r2SCAN+rVV10 run on O6 Ru1 Sr2 Ti1 (space group P4/mmm) (remark: doubtful; other calculations of this phase find no net moment) finished: total moment μ_tot = 2.03 μB per formula unit
r2SCAN+rVV10 run on BaSb2O6 (space group P-31m) finished: total moment μ_tot = 0.00 μB per formula unit
r²SCAN run on K3HgInS4 (space group P212121) finished: total moment μ_tot = 0.00 μB per formula unit
vdW-DF-cx run on Bi1 In1 (space group P4/nmm) finished: total moment μ_tot = 0.00 μB per formula unit
r²SCAN run on Co5 Ru1 (space group C2/m) (remark: another spin order may be lower) finished: total moment μ_tot = 9.86 μB per formula unit
r²SCAN run on Cl1 Cs1 F2 (space group P4/mmm) finished: total moment μ_tot = 0.00 μB per formula unit
HSE06 run on Al3 As2 Ge1 K1 (space group Ama2) finished: total moment μ_tot = 0.00 μB per formula unit
PBE run on Bi4 Cr3 La3 (space group I-4) (remark: another spin order may be lower) finished: total moment μ_tot = 9.93 μB per formula unit
vdW-DF3-opt2 run on cubic Cs2KMnF6 finished: total moment μ_tot = 4.0 μB per formula unit
PBE run on Cr5 Se2 Te6 Tl1 (space group C2/m) finished: total moment μ_tot = 15.01 μB per formula unit
r2SCAN+rVV10 run on Bi1 Sn1 (space group Fm-3m) finished: total moment μ_tot = 0.00 μB per formula unit